Calculated properties

Within EAM (force field), ZrTiPt (space group P4/nmm, #129) is found to have a bulk modulus of 135 GPa.
Ag7Pb (space group Fm-3m, #225) was studied in EAM (force field), where its shear modulus (Hill average) equals 16.78 GPa, its Young's modulus (Hill average) equals 47.18 GPa, its elastic constant C11 equals 92.90 GPa, its elastic constant C12 equals 79.19 GPa, its elastic constant C44 equals 30.07 GPa and its Poisson's ratio (Hill average) equals 0.406.
Ti6InSn (space group P-6m2, #187) (on the lattice of Ti6InGe) was studied in r2SCAN meta-GGA, where its resistivity at 300 K equals 82.4 μΩ cm.
Within r2SCAN meta-GGA, Ca2AlRuO6 (space group P4/mmm, #123) is found to have a distance to the next valence band of its spin of 0.00 eV.
Mobile holes (h⁺) in BaMg2(PO4)2 (space group R-3, #148) was studied in HSE06 + spin-orbit coupling, where its Seebeck coefficient at 300 K (doping 1e+18 per cm³) equals 700 μV/K, its Seebeck coefficient at 300 K (doping 1e+19 per cm³) equals 503 μV/K, its Seebeck coefficient at 300 K (doping 1e+20 per cm³) equals 311 μV/K and its Seebeck coefficient at 300 K (doping 1e+21 per cm³) equals 146 μV/K.
Cd3Hg2ZnTe6 (space group P3m1) (+2.4% biaxial strain in the (0001) plane, other dimensions held) was studied in HSE06 hybrid DFT, where its computed band gap equals 0.65 eV.
SrPtO3 (space group Pnma, #62) was studied in r2SCAN meta-GGA, where its electrons per atom (filled shells, Pt 5d) equals 7.7, its band centre from the valence band top (filled shells, Pt 5d) equals -3.97 eV, its electrons per atom (filled shells, O 2p) equals 5.0 and its band centre from the valence band top (filled shells, O 2p) equals -3.24 eV.
CaLa2ScTe4 (space group P2/m, #10) was studied in r²SCAN+rVV10, where its energy of formation equals -1.68 eV per atom.
Within r2SCAN meta-GGA, TiGeO4 (space group Cmmm, #65) is found to have a highest polar longitudinal frequency of 813 cm-1.
Cs3Pr2HoSe6 (space group C2/m, #12) was studied in r²SCAN+rVV10, where its energy of formation equals -2.02 eV per atom.
SrMg2(PO4)2 (space group P-3, #147) was studied in r2SCAN meta-GGA, where its strongest infrared line equals 999 cm-1, its strongest infrared line's intensity equals 3207 km/mol, its total infrared intensity equals 7582 km/mol and its highest polar longitudinal frequency equals 1262 cm-1.
Within HSE06 hybrid DFT, Cs3Rb3Zn2O5 (space group Cm, #8) is found to have a computed band gap of 3.05 eV.